Simulation summary

Formula	Symmetry	Method	Result
PtSnSe	Pca2$_{1}$, No. 29	r2SCAN + spin-orbit coupling	magnitude of the valence-band spin splitting 40 meV; CB spin splitting 67 meV
scheelite-type NaBiW$_{2}$O$_{8}$	I-4, No. 82	r2SCAN + spin-orbit coupling	magnitude of the valence-band spin splitting 53 meV; CB spin splitting 240 meV
BaGeB$_{2}$Se$_{6}$	P1, No. 1	r2SCAN + spin-orbit coupling	magnitude of the valence-band spin splitting 6 meV; linear-in-k valence-band spin-splitting parameter 0.15 eV Å; CB spin splitting 27 meV
BaHgF$_{4}$	C2/c, No. 15	r2SCAN + spin-orbit coupling	magnitude of the valence-band spin splitting 0.00 meV; linear-in-k valence-band spin-splitting parameter 0.00 eV Å; CB spin splitting 0.00 meV; spin-splitting strength α in the conduction band 0.00 eV Å
Cs$_{3}$K$_{3}$MgF$_{8}$	R-3m, No. 166	r2SCAN + spin-orbit coupling	magnitude of the valence-band spin splitting 0.00 meV; linear-in-k valence-band spin-splitting parameter 0.00 eV Å; CB spin splitting 0.00 meV; spin-splitting strength α in the conduction band 0.00 eV Å
Rb2PbZn2Se4	C2/m	r2SCAN + spin-orbit coupling	magnitude of the valence-band spin splitting 0.00 meV; linear-in-k valence-band spin-splitting parameter 0.00 eV Å; CB spin splitting 0.00 meV; spin-splitting strength α in the conduction band 0.00 eV Å
Na6O(SO4)2	Fm-3m	r2SCAN + spin-orbit coupling	magnitude of the valence-band spin splitting 0.00 meV; linear-in-k valence-band spin-splitting parameter 0.00 eV Å; CB spin splitting 0.00 meV; spin-splitting strength α in the conduction band 0.00 eV Å
BiIn$_{2}$AlS$_{6}$	C2/c, No. 15	r2SCAN + spin-orbit coupling	magnitude of the valence-band spin splitting 0.00 meV; linear-in-k valence-band spin-splitting parameter 0.00 eV Å; CB spin splitting 0.00 meV; spin-splitting strength α in the conduction band 0.00 eV Å
Bi$_{3}$B$_{5}$O$_{12}$	Pnma, No. 62	r2SCAN + spin-orbit coupling	magnitude of the valence-band spin splitting 0.00 meV; linear-in-k valence-band spin-splitting parameter 0.00 eV Å; CB spin splitting 0.00 meV; spin-splitting strength α in the conduction band 0.00 eV Å
C14H28N2O4	P-1	r2SCAN + spin-orbit coupling	magnitude of the valence-band spin splitting 0.00 meV; linear-in-k valence-band spin-splitting parameter 0.00 eV Å; CB spin splitting 0.00 meV; spin-splitting strength α in the conduction band 0.00 eV Å
SrAg2S2	P-3m1	r2SCAN + spin-orbit coupling	magnitude of the valence-band spin splitting 0.00 meV; linear-in-k valence-band spin-splitting parameter 0.00 eV Å; CB spin splitting 0.00 meV; spin-splitting strength α in the conduction band 0.00 eV Å
C$_{15}$H$_{11}$IO$_{2}$S	P-1, No. 2	r2SCAN + spin-orbit coupling	magnitude of the valence-band spin splitting 0.00 meV; linear-in-k valence-band spin-splitting parameter 0.00 eV Å; CB spin splitting 0.00 meV; spin-splitting strength α in the conduction band 0.00 eV Å